Simulation summary

formula	space group	case	theory	remark	result
La2Pt2SbP	P3m1	-	r2SCAN meta-GGA	-	colour CIELAB (L*) 70; colour CIELAB (a*) 3; colour CIELAB (b*) 1; colour CIELAB (C*) 3
orthorhombic Zr₆TaIr₅	Cmmm, #65	-	r2SCAN meta-GGA	-	formation energy -0.74 eV per atom
rhombohedral KPrS₂	R3̄m, #166	hole carriers	HSE06 hybrid DFT	-	Seebeck coefficient at 600 K (doping 1e+18 per cm³) 681 μV/K; Seebeck coefficient at 600 K (doping 1e+19 per cm³) 484 μV/K; Seebeck coefficient at 600 K (doping 1e+20 per cm³) 292 μV/K; Seebeck coefficient at 600 K (doping 1e+21 per cm³) 145 μV/K
monoclinic MnGe₂	C2/m, #12	-	r2SCAN meta-GGA	-	states at the Fermi level per eV per atom of its element (Mn 3d) 0.76; states at the Fermi level per eV per atom of its element (Ge 4s) 0.040; states at the Fermi level per eV per atom of its element (Ge 4p) 0.32
Sn2Se3S	Pm	-	HSE06 hybrid DFT	-	calculated least direct gap 1.50 eV; calculated band gap with spin-orbit coupling 1.33 eV; calculated least direct gap with spin-orbit coupling 1.47 eV
rhombohedral CrMoO₃	R3̄, #148	-	r2SCAN+U shifted to the HSE06 gap	-	onset of direct absorption at 1 per μm 2.87 eV; calculated onset above band gap 0.07 eV; onset of direct absorption at 10 per μm 2.98 eV; direct absorption at 589 nm 0.00 per μm; efficiency of an ideal solar cell 0.5 μm thick by direct absorption 6.0 %
tetragonal Mg₇Au₂In	P4/mmm, #123	-	r2SCAN+rVV10	-	formation energy -0.26 eV per atom
rhombohedral LiTl₂AsBr₆	R3̄, #148	-	r2SCAN+rVV10	-	energy above hull 31 meV/atom; cohesive energy 2.72 eV/atom; density 5.58 g/cm³; formation energy with spin-orbit coupling -0.856 eV/atom
Cd4Cu4As3P	I4mm	on the lattice of Mg4Cu4As3P	r2SCAN meta-GGA	-	lowest optical phonon at the zone centre (negative if imaginary) 48.41 cm⁻¹
TaGe2	Pnma	+1% uniaxial strain along [100]	r2SCAN meta-GGA	-	density of states within about 0.4 eV of the Fermi level 0.427 states/eV per atom; energy relative to the unstrained cell 1.081 meV/atom; uniaxial stress, positive in tension 2.236 GPa
monoclinic CdAt₃	C2, #5	-	DFT (PBEsol)	-	elastic Debye temperature 72.44 K
rhombohedral Y₆AmO₁₂	R3̄, #148	-	r2SCAN meta-GGA	-	magnetisation 0.13 T
orthorhombic MnInCrO₄	Imma, #74	at 300 K	r2SCAN+U	-	cubic forces at classical thermal displacements percent of harmonic 16; four phonon percent of heat carrying phonons scattering 4; tunnelling percent of conductivity 1
orthorhombic TlWAsO₆	Ima2, #46	-	r2SCAN shifted to the HSE06 gap	-	onset of direct absorption at 1 per μm 4.07 eV; calculated onset above band gap 0.39 eV; onset of direct absorption at 10 per μm 4.28 eV; direct absorption at 589 nm 0.00 per μm; efficiency of an ideal solar cell 0.5 μm thick by direct absorption 0.0 %
rhombohedral HgZn₆Se₇	R3m, #160	-	vdW-DF	-	calculated smallest direct gap 0.578 eV
tetragonal Ba₂Sr₂P₂O	I4/mmm, #139	-	r2SCAN with spin–orbit coupling	The undoped crystal's own electrons and holes change the coefficient by 10 μV/K or more up to 10¹⁸ per cm³ at 900 K, and the second set's often at heavier doping and lower temperature too. Those values hang on the gap, and on giving electrons and holes the same relaxation time. r2SCAN usually makes a gap too narrow. HSE06 gives these bands a gap of 1.19 eV	undoped conductivity over relaxation time (600 K) 0.00081 ×10¹⁸ per Ω m s; undoped conductivity over relaxation time (900 K) 0.027 ×10¹⁸ per Ω m s
tetragonal Ruddlesden-Popper Sr₃Hf₂O₇	-	-	r2SCAN meta-GGA	-	electron effective mass 0.54 electron masses
monoclinic RbSbO₂	C2/c, #15	at 300 K	r2SCAN meta-GGA	-	lattice thermal conductivity within one 100 nm grain (a) 1.4 W/(m K); lattice thermal conductivity within one 100 nm grain (b) 0.60 W/(m K); lattice thermal conductivity within one 100 nm grain (c) 2.6 W/(m K)
SnSe(010) [Cmcm] covered by GaSb(100) [F4̄3m]	-	-	r2SCAN+rVV10	-	work of separation 0.53 J/m²; shortest distance across 2.62 Å; interface dipole 0.44 eV
hexagonal Sb₃Se₃O	P6₃/m, #176	-	OFR2	doubtful	density of states within about 0.4 eV of the Fermi level 0.277 states/eV per atom
rhombohedral Sn₃Si₂	R3m, #160	-	AM05	doubtful: it includes the strain energy of another functional's geometry	formation energy 0.13 eV per atom
trigonal Ba₃ZnFe₂O₉	P3̄m1, #164	-	HSE06 hybrid DFT	-	sizes of the largest moments within atomic spheres (Fe) 3.10 μB
triclinic C₂₂H₃₀O₆S₂	P1̄, #2	-	r2SCAN+rVV10	-	electrons per atom (filled shells, S 3p) 1.7; band centre from the valence band top (filled shells, S 3p) -7.36 eV
tetragonal Fe₄Pd₄Pt	I4/mmm, #139	-	r2SCAN meta-GGA	-	density 11.2 g/cm³